Computed values

r2SCAN+rVV10 predicts that TiN(001)/CaF2(110) (remark: this method failed a lab check: a work of adhesion's change between two substrates) has a work of separation of 0.840 J/m², a work of adhesion (at most twice the metal's surface energy) of 0.843 J/m² and a contact angle of 122 degrees.

r2SCAN+rVV10 gives YCu5(10-10) with a Na(111) overlayer, coincidence cell 4 a work of separation of 1.36 J/m², a shortest distance across of 2.71 Å and a contact potential of -1.70 eV.

r2SCAN+rVV10 gives LaMg(111) with a Re(0001) overlayer a work of separation of 2.93 J/m², a shortest distance across of 2.70 Å and a contact potential of 1.55 eV.

r2SCAN+rVV10 predicts that BaTiF6(11-20) with an YGa2(0001) overlayer (remark: this method failed a lab check: work of separation) has a work of separation of 1.52 J/m².